HSE06 gives orthorhombic RbLiDy$_2$O$_4$ in Cmcm (remark: 4f levels left out) a theoretical electronic band gap of 5.08 eV.
r2SCAN predicts that orthorhombic SbO(AsO$_4$) in P2$_1$2$_1$2$_1$ has a theoretical electronic band gap of 2.82 eV.